r2SCAN predicts that NpNi2Pb2 in I4/mmm has a unit-cell volume of 216.3 Å³, a number of formula units Z of 2 and a volume per atom of 21.63 Å³.
r2SCAN gives hexagonal LiMg3Ti2B12 in P6mm, no. 183 a cell volume V (Z = 1) of 164.3 Å³ and a volume per atom of 9.130 Å³.
r²SCAN+rVV10 gives orthorhombic Ge2Te2S in Cmc2_1, no. 36 a unit-cell volume (Z = 4) of 512.0 Å³ and a volume per atom of 25.60 Å³.
PBEsol gives hexagonal Ni2In in P63/mmc a cell volume (6 atoms) of 80.45 Å³.